Calculated properties

[r2SCAN+rVV10] ScOCl in Pmmn, orthorhombic: cell volume V = 110.4 Å³, number of atoms in the cell = 6
[HSE06+D3] AsSeBr in P21/m, monoclinic: cell volume V = 162.8 Å³, number of atoms in the cell = 6
[HSEsol] Ag2Nb(S2)(P2S6) in Pnma: cell volume V = 2166 Å³, number of atoms in the cell = 104
[HSE06] AlCu2Rh in I4/mmm, tetragonal: cell volume V (8 atoms) = 102.7 Å³
[SevenNet-0 (machine-learned potential)] Zn2SiO4 phase II: cell volume V (28 atoms) = 331.2 Å³
[r2SCAN] RuTaAs in F-43m, cubic: cell volume V = 208.9 Å³, number of formula units Z = 4
[PET-OMat-S (machine-learned potential)] Nb5TaAs6 in Amm2, orthorhombic: cell volume V (24 atoms) = 427.2 Å³
[r2SCAN] HfZrTi2As2 in Cmcm: cell volume V = 419.2 Å³, number of formula units Z = 4